According to r²SCAN+rVV10, Cu1 Se1 Sn1 Te2 Y1 (No. 63) has a per-atom electron population of the occupied Te(5s) states of 1.8, a Te 5s-band center vs. VBM (occupied states) of -11.10 eV, a per-atom electron population of the occupied Te(5p) states of 4.5, a Te 5p-band center vs. VBM (occupied states) of -2.50 eV, a per-atom electron population of the occupied Se(4p) states of 4.7 and a Se 4p-band center vs. VBM (occupied states) of -3.22 eV.
At the DFT-r2SCAN level, ordered Sr0.0625Ca0.9375 (114) (No. 123) (terminated by SrCa15 over SrCa15) shows an out-of-plane displacement of outer calcium atoms (positive away from the slab centre) of -0.08 Å and an out-of-plane displacement of outer strontium atoms (positive away from the slab centre) of 0.13 Å.